Computed values

Within r²SCAN, the CaRh2Sn2 (101) surface (space group P4/nmm) (terminated by half a layer of Ca, with RhSn beneath) is found to have an outer atoms move out from slab middle (Ca) of -0.52 Å.

Within r²SCAN+rVV10, the KPrS4Si (001) surface (space group P21) (K-terminated, with S beneath) is found to have an outer atoms move out from slab middle (K) of -0.21 Å.

Within r²SCAN, the (010) surface of VCrB3 (space group Cmcm) (ending in Cr over B) is found to have an outer atoms move out from slab middle (Cr) of 0.04 Å.

the AsMn3 (010) surface (space group Cmcm) (Mn-terminated, with As beneath) was studied in r²SCAN, where its outer atoms move out from slab middle (Mn) equals -0.17 Å.

Within r²SCAN+rVV10, the AsS3Sc (103) surface (space group Pnma) (S-terminated, with As, S, 2 S, S, ScS and ScAs beneath) is found to have an outer atoms move out from slab middle (S) of 0.14 Å.

the CuOTeY (101) surface (space group P4/nmm) (Y-terminated, with CuO beneath) was studied in r²SCAN, where its outer atoms move out from slab middle (Y) equals -0.32 Å.

the La2Ni2Zn (101) surface (space group Immm) (terminated by half a layer of Zn, with La beneath) was studied in r²SCAN, where its outer atoms move out from slab middle (Zn) equals -0.39 Å.

Within r²SCAN, the (111) surface of La2MgPtO6 (space group P21/c) (ending in O over 3 O) is found to have an outer atoms move out from slab middle (O) of -0.34 Å.

Within r²SCAN, the Ni3Se4Te2 (100) surface (space group C2/m) (Te-terminated, with Ni beneath) is found to have an outer atoms move out from slab middle (Te) of -0.07 Å.

Within r²SCAN, the (0001) surface of strontium magnesium tantalate (Sr3MgTa2O9) (space group P-3m1) (terminated by half a layer of Mg, with SrO3 beneath) is found to have an outer atoms move out from slab middle (Mg) of -0.46 Å.

Within r²SCAN, the Cl12CoSc7 (11-20) surface (space group R-3) (Cl-terminated, with Cl beneath) is found to have an outer atoms move out from slab middle (Cl) of -0.09 Å.

Within r²SCAN, the (001) surface of HoCoGe2 (space group Cmcm) (ending in HoCoGe2 over HoCoGe2) is found to have an outer atoms move out from slab middle (Ho) of -0.25 Å and an outer atoms move out from slab middle (Co) of 0.00 Å.

the Au2Ga2Sn (0001) surface (space group P63/mmc) (Ga-terminated, with Au beneath) was studied in r²SCAN, where its outer atoms move out from slab middle (Ga) equals -0.17 Å.

Within r²SCAN+rVV10, the AgBrH3N (010) surface (space group P21/m) (H-terminated, with AgNHBr beneath) is found to have an outer atoms move out from slab middle (H) of 0.16 Å.

Within r²SCAN, the CdHgO2 (31-1) surface (space group C2/m) (O-terminated, with HgCd beneath) is found to have an outer atoms move out from slab middle (O) of -0.01 Å.

the Bi2O13P4 (20-1) surface (space group C2/c) (O-terminated, with O and 2 O beneath) was studied in r²SCAN, where its outer atoms move out from slab middle (O) equals -0.41 Å.

Within r²SCAN, the C3Mo2Tm2 (001) surface (space group C2/m) (Tm-terminated, with C beneath) is found to have an outer atoms move out from slab middle (Tm) of -0.12 Å.

Within r²SCAN, the C3Ta2Ti2 (001) surface (space group C2/m) (Ti-terminated, with C beneath) is found to have an outer atoms move out from slab middle (Ti) of -0.14 Å.

Within r²SCAN, the AgBiS4Zr (011) surface (space group Imma) (terminated by half a layer of Bi, with Ag beneath) is found to have an outer atoms move out from slab middle (Bi) of -0.27 Å.

The (121) surface of lanthanum cobaltate (LaCoO3) (space group Pnma) (terminated by 4 O, with O beneath) was studied in r²SCAN, where its outer atoms move out from slab middle (O) equals -0.19 Å.

The (116) surface of CuGa2AsTe2 (space group I-4m2) (ending in CuGa2AsTe2 over CuGa2AsTe2) was studied in r²SCAN+rVV10, where its outer atoms move out from slab middle (Ga) equals -0.55 Å, its outer atoms move out from slab middle (As) equals 0.12 Å and its outer atoms move out from slab middle (Cu) equals -0.51 Å.

the B7MnTb3 (100) surface (space group Cmcm) (B7MnTb3-terminated, with B7MnTb3 beneath) was studied in r²SCAN, where its outer atoms move out from slab middle (Tb) equals 0.20 Å and its outer atoms move out from slab middle (Mn) equals -0.05 Å.

Within r²SCAN, the MoO8Sc2Zr (010) surface (space group Cmmm) (terminated by 2 O, with Sc2ZrMoO4 beneath) is found to have an outer atoms move out from slab middle (O) of 0.02 Å.

Within r²SCAN, the In11Ni6Pr5 (110) surface (space group Cmmm) (terminated by half a layer of In, with Pr and Ni beneath) is found to have an outer atoms move out from slab middle (In) of 0.02 Å.